DFT results

* Ga4AlIn3N8 (space group R-3m, no. 166): PET-OMat-S+D3(BJ) (machine-learned potential) unit cell volume (hexagonal axes, 48 atoms) 509.8 Å³
* LiNbTe2 (space group P63/mmc): PET-MAD-S 1.6 (machine-learned potential) unit cell volume (8 atoms) 183.2 Å³